DFT results

crystal  symmetry  system  functional  magnetization M [Bohr magnetons per atom]
Np3YLi4S8  R-3m  -  r²SCAN  0.75
CaV4O6  P21/m  -  r2SCAN+U  0.00
La3Pd4  R-3  -  r²SCAN  0.00
NbZr2CrN4  I-4m2  spins alternating (001) planes  HSE06  0.00